r²SCAN + SOC gives beta-potassium ditelluride (remark: The undoped crystal's own electrons and holes change the coefficient by 10 μV/K or more up to 10¹⁹ per cm³ at 900 K, and the second set's often at heavier doping and lower temperature too. Those values hang on the gap, and on giving electrons and holes the same relaxation time. r2SCAN usually makes a gap too narrow. HSE06 gives these bands a gap of 1.19 eV) an intrinsic Seebeck coefficient at 600 K of -220 μV K⁻¹.